We ran HSE06 with spin–orbit coupling on conduction electrons in RbF·H2O [Pnma, No. 62] and found that its absolute Seebeck coefficient S(T = 600 K) at doping level N = 1e+18 cm⁻³ is -495 μV K⁻¹, its absolute Seebeck coefficient S(T = 600 K) at doping level N = 1e+19 cm⁻³ is -299 μV K⁻¹ and its absolute Seebeck coefficient S(T = 600 K) at doping level N = 1e+20 cm⁻³ is -124 μV K⁻¹.

When mobile holes (h⁺) in tetragonal SmVO4 [I4_1/amd, No. 141] is calculated with DFT-HSE06, the absolute Seebeck coefficient S(T = 600 K) at doping level N = 1e+18 cm⁻³ is 848 μV K⁻¹, the absolute Seebeck coefficient S(T = 600 K) at doping level N = 1e+19 cm⁻³ is 650 μV K⁻¹, the absolute Seebeck coefficient S(T = 600 K) at doping level N = 1e+20 cm⁻³ is 452 μV K⁻¹ and the absolute Seebeck coefficient S(T = 600 K) at doping level N = 1e+21 cm⁻³ is 258 μV K⁻¹.

When conduction electrons in SrGeF6 [R-3, No. 148] is calculated with r2SCAN with spin–orbit coupling, the absolute Seebeck coefficient S(T = 600 K) at doping level N = 1e+18 cm⁻³ is -525 μV K⁻¹, the absolute Seebeck coefficient S(T = 600 K) at doping level N = 1e+19 cm⁻³ is -329 μV K⁻¹ and the absolute Seebeck coefficient S(T = 600 K) at doping level N = 1e+20 cm⁻³ is -148 μV K⁻¹.

We ran HSE06 with spin–orbit coupling on electrons in AgCuAl2S4 [I-42m] and found that its absolute Seebeck coefficient S(T = 600 K) at doping level N = 1e+18 cm⁻³ is -408 μV K⁻¹, its absolute Seebeck coefficient S(T = 600 K) at doping level N = 1e+19 cm⁻³ is -218 μV K⁻¹ and its absolute Seebeck coefficient S(T = 600 K) at doping level N = 1e+20 cm⁻³ is -73 μV K⁻¹.

We ran HSE06 with spin–orbit coupling on mobile holes (h⁺) in Cu2ZnSiSe4 [I-4, No. 82] and found that its absolute Seebeck coefficient S(T = 600 K) at doping level N = 1e+18 cm⁻³ is 649 μV K⁻¹, its absolute Seebeck coefficient S(T = 600 K) at doping level N = 1e+19 cm⁻³ is 452 μV K⁻¹, its absolute Seebeck coefficient S(T = 600 K) at doping level N = 1e+20 cm⁻³ is 264 μV K⁻¹ and its absolute Seebeck coefficient S(T = 600 K) at doping level N = 1e+21 cm⁻³ is 116 μV K⁻¹.

When mobile holes (h⁺) in Ca6Ge2O [Fm-3m, No. 225] is calculated with HSE06 with spin–orbit coupling, the absolute Seebeck coefficient S(T = 600 K) at doping level N = 1e+18 cm⁻³ is 697 μV K⁻¹, the absolute Seebeck coefficient S(T = 600 K) at doping level N = 1e+19 cm⁻³ is 525 μV K⁻¹, the absolute Seebeck coefficient S(T = 600 K) at doping level N = 1e+20 cm⁻³ is 330 μV K⁻¹ and the absolute Seebeck coefficient S(T = 600 K) at doping level N = 1e+21 cm⁻³ is 157 μV K⁻¹.

We ran r2SCAN with spin–orbit coupling on electrons in Sr2Pb [Pnma] (remark: The undoped crystal's own electrons and holes change the coefficient by 10 μV/K or more up to 10¹⁸ per cm³ at 600 K and up to 10¹⁹ at 900 K, and the second set's often at heavier doping and lower temperature too. Those values hang on the gap, and on giving electrons and holes the same relaxation time. r2SCAN usually makes a gap too narrow. HSE06 gives these bands a gap of 0.12 eV) and found that its absolute Seebeck coefficient S(T = 600 K) at doping level N = 1e+18 cm⁻³ is -267 μV K⁻¹, its absolute Seebeck coefficient S(T = 600 K) at doping level N = 1e+19 cm⁻³ is -266 μV K⁻¹, its absolute Seebeck coefficient S(T = 600 K) at doping level N = 1e+20 cm⁻³ is -149 μV K⁻¹ and its absolute Seebeck coefficient S(T = 600 K) at doping level N = 1e+21 cm⁻³ is -72 μV K⁻¹.

We ran HSE06 with spin–orbit coupling on mobile holes (h⁺) in vlodavetsite (Ca2Al(SO4)2ClF2·4H2O) (remark: The holes are so heavy that they may hop rather than move in bands, which the calculation assumes) and found that its absolute Seebeck coefficient S(T = 600 K) at doping level N = 1e+18 cm⁻³ is 799 μV K⁻¹, its absolute Seebeck coefficient S(T = 600 K) at doping level N = 1e+19 cm⁻³ is 601 μV K⁻¹, its absolute Seebeck coefficient S(T = 600 K) at doping level N = 1e+20 cm⁻³ is 402 μV K⁻¹ and its absolute Seebeck coefficient S(T = 600 K) at doping level N = 1e+21 cm⁻³ is 202 μV K⁻¹.

When conduction electrons in NaTa3N5 [Cmcm, No. 63] is calculated with HSE06 with spin–orbit coupling, the absolute Seebeck coefficient S(T = 600 K) at doping level N = 1e+18 cm⁻³ is 8 μV K⁻¹, the absolute Seebeck coefficient S(T = 600 K) at doping level N = 1e+19 cm⁻³ is 8 μV K⁻¹ and the absolute Seebeck coefficient S(T = 600 K) at doping level N = 1e+21 cm⁻³ is 15 μV K⁻¹.

We ran r2SCAN with spin–orbit coupling on mobile holes (h⁺) in ZnTe [P6_422, No. 181] (remark: The undoped crystal's own electrons and holes change the coefficient by 10 μV/K or more up to 10¹⁸ per cm³ at 900 K, and the second set's often at heavier doping and lower temperature too. Those values hang on the gap, and on giving electrons and holes the same relaxation time. r2SCAN usually makes a gap too narrow. HSE06 gives these bands a gap of 1.28 eV) and found that its absolute Seebeck coefficient S(T = 600 K) at doping level N = 1e+18 cm⁻³ is 525 μV K⁻¹, its absolute Seebeck coefficient S(T = 600 K) at doping level N = 1e+19 cm⁻³ is 328 μV K⁻¹ and its absolute Seebeck coefficient S(T = 600 K) at doping level N = 1e+20 cm⁻³ is 148 μV K⁻¹.

When mobile holes (h⁺) in Y3Ag3TeS8 [R-3m, No. 166] is calculated with r2SCAN with spin–orbit coupling, the absolute Seebeck coefficient S(T = 600 K) at doping level N = 1e+18 cm⁻³ is 664 μV K⁻¹, the absolute Seebeck coefficient S(T = 600 K) at doping level N = 1e+19 cm⁻³ is 466 μV K⁻¹, the absolute Seebeck coefficient S(T = 600 K) at doping level N = 1e+20 cm⁻³ is 274 μV K⁻¹ and the absolute Seebeck coefficient S(T = 600 K) at doping level N = 1e+21 cm⁻³ is 124 μV K⁻¹.

We ran HSE06 with spin–orbit coupling on mobile holes (h⁺) in Pb(SeO3)2 [P2_1/c, No. 14] and found that its absolute Seebeck coefficient S(T = 600 K) at doping level N = 1e+18 cm⁻³ is 693 μV K⁻¹, its absolute Seebeck coefficient S(T = 600 K) at doping level N = 1e+19 cm⁻³ is 494 μV K⁻¹, its absolute Seebeck coefficient S(T = 600 K) at doping level N = 1e+20 cm⁻³ is 298 μV K⁻¹ and its absolute Seebeck coefficient S(T = 600 K) at doping level N = 1e+21 cm⁻³ is 117 μV K⁻¹.

We ran HSE06 with spin–orbit coupling on holes in Pb4Zr3TiO12 [P1] and found that its absolute Seebeck coefficient S(T = 600 K) at doping level N = 1e+18 cm⁻³ is 651 μV K⁻¹, its absolute Seebeck coefficient S(T = 600 K) at doping level N = 1e+19 cm⁻³ is 454 μV K⁻¹, its absolute Seebeck coefficient S(T = 600 K) at doping level N = 1e+20 cm⁻³ is 261 μV K⁻¹ and its absolute Seebeck coefficient S(T = 600 K) at doping level N = 1e+21 cm⁻³ is 87 μV K⁻¹.

When holes in PbMgF6 [R-3] is calculated with r2SCAN with spin–orbit coupling (remark: The holes are so heavy that they may hop rather than move in bands, which the calculation assumes), the absolute Seebeck coefficient S(T = 600 K) at doping level N = 1e+18 cm⁻³ is 903 μV K⁻¹, the absolute Seebeck coefficient S(T = 600 K) at doping level N = 1e+19 cm⁻³ is 704 μV K⁻¹, the absolute Seebeck coefficient S(T = 600 K) at doping level N = 1e+20 cm⁻³ is 506 μV K⁻¹ and the absolute Seebeck coefficient S(T = 600 K) at doping level N = 1e+21 cm⁻³ is 308 μV K⁻¹.

When mobile holes (h⁺) in La2Hf2O5S2 [I4/mmm, No. 139] is calculated with r2SCAN with spin–orbit coupling, the absolute Seebeck coefficient S(T = 600 K) at doping level N = 1e+18 cm⁻³ is 626 μV K⁻¹, the absolute Seebeck coefficient S(T = 600 K) at doping level N = 1e+19 cm⁻³ is 429 μV K⁻¹, the absolute Seebeck coefficient S(T = 600 K) at doping level N = 1e+20 cm⁻³ is 243 μV K⁻¹ and the absolute Seebeck coefficient S(T = 600 K) at doping level N = 1e+21 cm⁻³ is 113 μV K⁻¹.

When electrons in Al5Sb3Te3 [Pmm2] is calculated with r2SCAN with spin–orbit coupling, the absolute Seebeck coefficient S(T = 600 K) at doping level N = 1e+18 cm⁻³ is -627 μV K⁻¹, the absolute Seebeck coefficient S(T = 600 K) at doping level N = 1e+19 cm⁻³ is -430 μV K⁻¹, the absolute Seebeck coefficient S(T = 600 K) at doping level N = 1e+20 cm⁻³ is -243 μV K⁻¹ and the absolute Seebeck coefficient S(T = 600 K) at doping level N = 1e+21 cm⁻³ is -97 μV K⁻¹.

We ran r2SCAN with spin–orbit coupling on conduction electrons in In4Te3 [Pnnm, No. 58] (remark: The undoped crystal's own electrons and holes change the coefficient by 10 μV/K or more up to 10¹⁸ per cm³ at 600 K and up to 10¹⁹ at 900 K, and the second set's often at heavier doping and lower temperature too. Those values hang on the gap, and on giving electrons and holes the same relaxation time. r2SCAN usually makes a gap too narrow. HSE06 gives these bands a gap of 0.44 eV) and found that its absolute Seebeck coefficient S(T = 600 K) at doping level N = 1e+18 cm⁻³ is -277 μV K⁻¹, its absolute Seebeck coefficient S(T = 600 K) at doping level N = 1e+19 cm⁻³ is -287 μV K⁻¹, its absolute Seebeck coefficient S(T = 600 K) at doping level N = 1e+20 cm⁻³ is -171 μV K⁻¹ and its absolute Seebeck coefficient S(T = 600 K) at doping level N = 1e+21 cm⁻³ is -59 μV K⁻¹.

When mobile holes (h⁺) in Ag2SnSe3 [Imm2, No. 44] is calculated with r2SCAN with spin–orbit coupling (remark: The undoped crystal's own electrons and holes change the coefficient by 10 μV/K or more up to 10²⁰ per cm³ at 300 K, up to 10²⁰ at 600 K and up to 10²⁰ at 900 K, and the second set's often at heavier doping and lower temperature too. Those values, of which some even have their sign reversed, hang on the overlap, and on giving electrons and holes the same relaxation time. r2SCAN can close a real gap), the absolute Seebeck coefficient S(T = 600 K) at doping level N = 1e+18 cm⁻³ is -18 μV K⁻¹, the absolute Seebeck coefficient S(T = 600 K) at doping level N = 1e+19 cm⁻³ is -3 μV K⁻¹, the absolute Seebeck coefficient S(T = 600 K) at doping level N = 1e+20 cm⁻³ is 96 μV K⁻¹ and the absolute Seebeck coefficient S(T = 600 K) at doping level N = 1e+21 cm⁻³ is 46 μV K⁻¹.

We ran HSE06 with spin–orbit coupling on conduction electrons in YCuW2O8 [P-1, No. 2] and found that its absolute Seebeck coefficient S(T = 600 K) at doping level N = 1e+18 cm⁻³ is -703 μV K⁻¹, its absolute Seebeck coefficient S(T = 600 K) at doping level N = 1e+19 cm⁻³ is -504 μV K⁻¹, its absolute Seebeck coefficient S(T = 600 K) at doping level N = 1e+20 cm⁻³ is -308 μV K⁻¹ and its absolute Seebeck coefficient S(T = 600 K) at doping level N = 1e+21 cm⁻³ is -125 μV K⁻¹.

We ran HSE06 with spin–orbit coupling on mobile holes (h⁺) in SrCaZnAsP [Cmc2_1, No. 36] and found that its absolute Seebeck coefficient S(T = 600 K) at doping level N = 1e+18 cm⁻³ is 546 μV K⁻¹, its absolute Seebeck coefficient S(T = 600 K) at doping level N = 1e+19 cm⁻³ is 351 μV K⁻¹, its absolute Seebeck coefficient S(T = 600 K) at doping level N = 1e+20 cm⁻³ is 176 μV K⁻¹ and its absolute Seebeck coefficient S(T = 600 K) at doping level N = 1e+21 cm⁻³ is 70 μV K⁻¹.

We ran r2SCAN with spin–orbit coupling on conduction electrons in CuGaSiSe4 [I-4, No. 82] and found that its absolute Seebeck coefficient S(T = 600 K) at doping level N = 1e+18 cm⁻³ is -457 μV K⁻¹, its absolute Seebeck coefficient S(T = 600 K) at doping level N = 1e+19 cm⁻³ is -273 μV K⁻¹, its absolute Seebeck coefficient S(T = 600 K) at doping level N = 1e+20 cm⁻³ is -146 μV K⁻¹ and its absolute Seebeck coefficient S(T = 600 K) at doping level N = 1e+21 cm⁻³ is -71 μV K⁻¹.

We ran r2SCAN with spin–orbit coupling on conduction electrons in ZnBe3Te4 [P-43m, No. 215] and found that its absolute Seebeck coefficient S(T = 600 K) at doping level N = 1e+18 cm⁻³ is -529 μV K⁻¹, its absolute Seebeck coefficient S(T = 600 K) at doping level N = 1e+19 cm⁻³ is -342 μV K⁻¹, its absolute Seebeck coefficient S(T = 600 K) at doping level N = 1e+20 cm⁻³ is -206 μV K⁻¹ and its absolute Seebeck coefficient S(T = 600 K) at doping level N = 1e+21 cm⁻³ is -89 μV K⁻¹.

When mobile holes (h⁺) in Ba2TeSe5 [Cm, No. 8] is calculated with r2SCAN with spin–orbit coupling (remark: The undoped crystal's own electrons and holes change the coefficient by 10 μV/K or more up to 10¹⁸ per cm³ at 600 K and up to 10¹⁹ at 900 K, and the second set's often at heavier doping and lower temperature too. Those values, of which some even have their sign reversed, hang on the gap, and on giving electrons and holes the same relaxation time. r2SCAN usually makes a gap too narrow. HSE06 gives these bands a gap of 0.99 eV), the absolute Seebeck coefficient S(T = 600 K) at doping level N = 1e+18 cm⁻³ is 590 μV K⁻¹, the absolute Seebeck coefficient S(T = 600 K) at doping level N = 1e+19 cm⁻³ is 437 μV K⁻¹, the absolute Seebeck coefficient S(T = 600 K) at doping level N = 1e+20 cm⁻³ is 246 μV K⁻¹ and the absolute Seebeck coefficient S(T = 600 K) at doping level N = 1e+21 cm⁻³ is 87 μV K⁻¹.

When mobile holes (h⁺) in SbAsTe3 [C2/m, No. 12] is calculated with HSE06 with spin–orbit coupling, the absolute Seebeck coefficient S(T = 600 K) at doping level N = 1e+18 cm⁻³ is 111 μV K⁻¹, the absolute Seebeck coefficient S(T = 600 K) at doping level N = 1e+19 cm⁻³ is 305 μV K⁻¹, the absolute Seebeck coefficient S(T = 600 K) at doping level N = 1e+20 cm⁻³ is 170 μV K⁻¹ and the absolute Seebeck coefficient S(T = 600 K) at doping level N = 1e+21 cm⁻³ is 92 μV K⁻¹.

When conduction electrons in Cu2WTe4 [I-42m, No. 121] is calculated with r2SCAN with spin–orbit coupling (remark: The undoped crystal's own electrons and holes change the coefficient by 10 μV/K or more up to 10¹⁸ per cm³ at 600 K and up to 10¹⁹ at 900 K, and the second set's often at heavier doping and lower temperature too. Those values, of which some even have their sign reversed, hang on the gap, and on giving electrons and holes the same relaxation time. r2SCAN usually makes a gap too narrow. HSE06 gives these bands a gap of 0.95 eV), the absolute Seebeck coefficient S(T = 600 K) at doping level N = 1e+18 cm⁻³ is -484 μV K⁻¹, the absolute Seebeck coefficient S(T = 600 K) at doping level N = 1e+19 cm⁻³ is -512 μV K⁻¹, the absolute Seebeck coefficient S(T = 600 K) at doping level N = 1e+20 cm⁻³ is -326 μV K⁻¹ and the absolute Seebeck coefficient S(T = 600 K) at doping level N = 1e+21 cm⁻³ is -169 μV K⁻¹.

When holes in Ba2LaSnS5 [Cmc21] is calculated with HSE06 with spin–orbit coupling, the absolute Seebeck coefficient S(T = 600 K) at doping level N = 1e+18 cm⁻³ is 3 μV K⁻¹, the absolute Seebeck coefficient S(T = 600 K) at doping level N = 1e+19 cm⁻³ is 3 μV K⁻¹, the absolute Seebeck coefficient S(T = 600 K) at doping level N = 1e+20 cm⁻³ is 2 μV K⁻¹ and the absolute Seebeck coefficient S(T = 600 K) at doping level N = 1e+21 cm⁻³ is -4 μV K⁻¹.

We ran r2SCAN with spin–orbit coupling on mobile holes (h⁺) in Mg3WN4 [Pmn2_1, No. 31] and found that its absolute Seebeck coefficient S(T = 600 K) at doping level N = 1e+18 cm⁻³ is 802 μV K⁻¹, its absolute Seebeck coefficient S(T = 600 K) at doping level N = 1e+19 cm⁻³ is 604 μV K⁻¹, its absolute Seebeck coefficient S(T = 600 K) at doping level N = 1e+20 cm⁻³ is 406 μV K⁻¹ and its absolute Seebeck coefficient S(T = 600 K) at doping level N = 1e+21 cm⁻³ is 217 μV K⁻¹.

We ran r2SCAN with spin–orbit coupling on electrons in KBS2 [R-3c] and found that its absolute Seebeck coefficient S(T = 600 K) at doping level N = 1e+18 cm⁻³ is -758 μV K⁻¹, its absolute Seebeck coefficient S(T = 600 K) at doping level N = 1e+19 cm⁻³ is -559 μV K⁻¹, its absolute Seebeck coefficient S(T = 600 K) at doping level N = 1e+20 cm⁻³ is -360 μV K⁻¹ and its absolute Seebeck coefficient S(T = 600 K) at doping level N = 1e+21 cm⁻³ is -157 μV K⁻¹.

When mobile holes (h⁺) in Zr2Ni2InSb [I-42d, No. 122] is calculated with r2SCAN with spin–orbit coupling (remark: The undoped crystal's own electrons and holes change the coefficient by 10 μV/K or more up to 10¹⁹ per cm³ at 600 K and up to 10²⁰ at 900 K, and the second set's often at heavier doping and lower temperature too. Those values, of which some even have their sign reversed, hang on the gap, and on giving electrons and holes the same relaxation time. HSE06 gives these bands a gap of 0.58 eV), the absolute Seebeck coefficient S(T = 600 K) at doping level N = 1e+18 cm⁻³ is -12 μV K⁻¹, the absolute Seebeck coefficient S(T = 600 K) at doping level N = 1e+19 cm⁻³ is 522 μV K⁻¹, the absolute Seebeck coefficient S(T = 600 K) at doping level N = 1e+20 cm⁻³ is 370 μV K⁻¹ and the absolute Seebeck coefficient S(T = 600 K) at doping level N = 1e+21 cm⁻³ is 176 μV K⁻¹.

We ran r2SCAN with spin–orbit coupling on conduction electrons in BaCaMgSb2 [Cmc2_1, No. 36] (remark: The undoped crystal's own electrons and holes change the coefficient by 10 μV/K or more up to 10¹⁸ per cm³ at 600 K and up to 10¹⁹ at 900 K, and the second set's often at heavier doping and lower temperature too. Those values hang on the gap, and on giving electrons and holes the same relaxation time. r2SCAN usually makes a gap too narrow. HSE06 gives these bands a gap of 0.63 eV) and found that its absolute Seebeck coefficient S(T = 600 K) at doping level N = 1e+18 cm⁻³ is -447 μV K⁻¹, its absolute Seebeck coefficient S(T = 600 K) at doping level N = 1e+19 cm⁻³ is -280 μV K⁻¹ and its absolute Seebeck coefficient S(T = 600 K) at doping level N = 1e+20 cm⁻³ is -114 μV K⁻¹.

We ran r2SCAN with spin–orbit coupling on holes in PdAg2S [Cmcm] (remark: The undoped crystal's own electrons and holes change the coefficient by 10 μV/K or more up to 10²¹ per cm³ at 300 K, up to 10²¹ at 600 K and up to 10²¹ at 900 K, and the second set's often at heavier doping and lower temperature too. Those values, of which some even have their sign reversed, hang on the overlap, and on giving electrons and holes the same relaxation time. r2SCAN can close a real gap. HSE06 gives these bands no gap) and found that its absolute Seebeck coefficient S(T = 600 K) at doping level N = 1e+18 cm⁻³ is -3 μV K⁻¹, its absolute Seebeck coefficient S(T = 600 K) at doping level N = 1e+19 cm⁻³ is -3 μV K⁻¹, its absolute Seebeck coefficient S(T = 600 K) at doping level N = 1e+20 cm⁻³ is -3 μV K⁻¹ and its absolute Seebeck coefficient S(T = 600 K) at doping level N = 1e+21 cm⁻³ is 1 μV K⁻¹.

We ran r2SCAN with spin–orbit coupling on conduction electrons in Ba2CaB6O12 [R-3, No. 148] and found that its absolute Seebeck coefficient S(T = 600 K) at doping level N = 1e+18 cm⁻³ is -513 μV K⁻¹, its absolute Seebeck coefficient S(T = 600 K) at doping level N = 1e+19 cm⁻³ is -317 μV K⁻¹ and its absolute Seebeck coefficient S(T = 600 K) at doping level N = 1e+20 cm⁻³ is -139 μV K⁻¹.